First-principles data

r²SCAN run on Lu2ReC2 (Pnma) finished: bulk modulus = 141 GPa
r²SCAN run on V6Cr5Mn (Immm) finished: mean Bader basin volume (V) = 11.4 Å³, mean Bader basin volume (Cr) = 13.8 Å³, mean Bader basin volume (Mn) = 15.0 Å³
r²SCAN run on SrScSn (P4/nmm) finished: resistivity times mean free path along worst axis = 431 ×10⁻¹⁶ Ω m², spin polarisation of current = 100 %
HSE06 run on VSiC2 (P3m1), +1% uniaxial strain parallel to [11-20] finished: density of states within about 0.4 eV of the Fermi level = 0.219 states/eV per atom
LDA run on CsKPb2O3 (C2) finished: electron effective mass = 0.50 electron masses
r²SCAN run on MgB4O7 (Cmcm) finished: rms displacement along one axis at 298 K (Mg) = 0.066 Å, rms displacement along one axis at 298 K (B) = 0.057 Å, rms displacement along one axis at 298 K (O) = 0.059 Å
r²SCAN+rVV10 run on C14H18Br2N2S2 (P-1) finished: electrons per atom (filled shells, S 3p) = 3.7, band centre from the valence band top (filled shells, S 3p) = -3.95 eV, electrons per atom (filled shells, Br 4p) = 5.0, band centre from the valence band top (filled shells, Br 4p) = -3.15 eV
HSE06 run on BeAlB (F-43m) finished: calculated least direct gap = 2.94 eV
PBEsol+SOC run on MnV2S4 (P-1) (remark: not the ground state) finished: magnetic moment = 0.0 μB per atom
r²SCAN+rVV10 run on YScO3 (100)/Cu2GeSe3 (010) stack finished: work of separation = 1.16 J/m², shortest distance across = 1.84 Å, interface dipole = -1.51 eV
r²SCAN+rVV10 run on RbAgAuCl6 (P1) finished: energy above hull = 80 meV/atom, cohesive energy = 2.64 eV/atom, density = 3.98 g/cm³, formation energy with spin-orbit coupling = -0.907 eV/atom
DD-r²SCANH run on ordered Mg0.75Zn0.25O (P-43m), at p = 16 GPa finished: calculated band gap = 6.6 eV
HSE06 run on Sr5Ta6O20 (P-1) finished: calculated least direct gap = 4.38 eV
r²SCAN+rVV10 run on Cs2Re2S5 (R-3c) finished: energy above hull = 16 meV/atom, cohesive energy = 4.61 eV/atom, density = 5.14 g/cm³, formation energy with spin-orbit coupling = -0.931 eV/atom
PBEsol run on CdSiF6 (R-3), +2% equibiaxial strain in (10-10) finished: energy relative to the unstrained cell = 1.923 meV/atom, mean in-plane stress, positive in tension = 1.181 GPa
r²SCAN run on BaAg2ZnF8 (P-1) finished: electron density of states mass = 11 m_e, effective density of conduction states at 300 K = 8.6e+20 per cm³, distance to the next conduction band of its spin = 0.01 eV, hole mass = 7.1 m_e, hole density of states mass = 7.2 m_e, effective density of valence states at 300 K = 4.8e+20 per cm³
r²SCAN run on quaternary Heusler VFeCoSi finished: plasma frequency = 1.66 eV, rms Fermi velocity = 1.98 ×10⁵ m/s, resistivity times mean free path = 37.5 ×10⁻¹⁶ Ω m², spin polarisation of current = 67 %
r²SCAN+rVV10 run on hexagonal La (0001)/WSe2 (0001) stack (remark: this method failed a lab check: work of separation) finished: work of separation = 1.04 J/m²
r²SCAN run on Ca2La2MgTi3O12 (P1) finished: bulk modulus = 159 GPa
r²SCAN+rVV10 run on Ag2BeSnSe4 (I-4) finished: shear modulus = 15.7 GPa, Young's modulus = 43.3 GPa, Poisson ratio = 0.38, density = 5.68 g/cm³, hydrostatic bulk modulus = 58.5 GPa, universal anisotropy index = 0.62
r²SCAN+rVV10 run on melt-quenched amorphous Si0.66La0.34OxNy (N/(N+O) = 0.26) (remark: a learned potential made the glass) finished: Cahill-Pohl minimum thermal conductivity at 300 K = 0.98 W/(m K), Cahill-Pohl minimum thermal conductivity at high temperature = 1.1 W/(m K), longitudinal speed of sound = 5.53 km/s, transverse speed of sound = 2.98 km/s
r²SCAN0 run on B19 MoPt finished: volume = 15 Å³ per atom
r²SCAN+rVV10 with HSE06 band edges run on CaNb2O6 (010)/MgTiO3 (01-12) heterointerface, lattice match 2 finished: valence offset (film less substrate) = -0.781 eV, conduction offset (film less substrate) = -0.763 eV
r²SCAN run on LuBiO3 (Pnma), 600 K finished: cubic forces at classical thermal displacements percent of harmonic = 24, four phonon percent of heat carrying phonons scattering = 16, tunnelling percent of conductivity = 21
r²SCAN run on Mg6Bi3As (R-3) finished: formation energy = -0.4 eV per atom
HSE06 run on In2Ga3AsSb4 (Imm2) finished: calculated smallest direct gap = 0.281 eV
HSE06 run on TeO2 (Fdd2), sheared by +3% between the [100] and [010] axes finished: calculated band gap = 4.4 eV; vs expt.: unstrained TeO2 (α, P41212): optical gap = 3.75 eV
r²SCAN run on Rh2TaIn (Pmmm) finished: formation energy = -0.5 eV per atom
r²SCAN run on YbCrMnP2 (I-4m2) finished: magnetisation = 0.12 T, spin polarisation at Fermi level = -76 %
r²SCAN with HSE06 band edges run on Mg2(BO3)F (Pnma), substitutional Li on the Mg site, 4c site (0.13, 0.25, 0.57) (remark: further charges may be stable) finished: unpaired electrons (charge 0) = 1, unpaired electrons (charge -1) = 0.00
MACE-MPA-0 (machine-learned potential) run on Zr2NbCo2 (Immm) finished: lowest optical phonon at the zone centre (negative if imaginary) = 95.12 cm⁻¹
r²SCAN run on ScMgCuZn (F-43m) finished: volume = 17 Å³ per atom